DFT results

Formula, Space group, Theory, Isochoric specific heat at 298 K [J/(g K)]
DyFMoO4, #14, DFT (r2SCAN), 0.391
silicon(IV) sulfide (SiS2), #33, DFT (r2SCAN), 0.660
stannous chlorofluoride (SnClF), #62, r²SCAN+rVV10, 0.405
ordered Ba0.5Sr0.5V2N4, #162, DFT (r2SCAN), 0.468
Cr2H6In3O14Rb, #166, DFT (r2SCAN), 0.553
Ag2BaS3SeSi, #1, DFT (r2SCAN), 0.327
B-tantalum(V) oxide, -, DFT (r2SCAN), 0.294
matlockite-type barium fluoride chloride, #129, DFT (r2SCAN), 0.370
pyrite-type tin(IV) oxide, -, DFT (r2SCAN), 0.367
CdK2O7P2, #15, DFT (r2SCAN), 0.582
CoInTiS3, P21/m, r²SCAN+rVV10, 0.428
BaCaMgAsP, Cmc21, r²SCAN+rVV10, 0.379
C2H6O, Pc, r²SCAN+rVV10, 1.61
chopinite Mg3(PO4)2, P21/c, DFT (r2SCAN), 0.797
stannite-type CuGaS4Zn2, -, DFT (r2SCAN), 0.457
Mn2FeNbO6, R3, r²SCAN+U, 0.558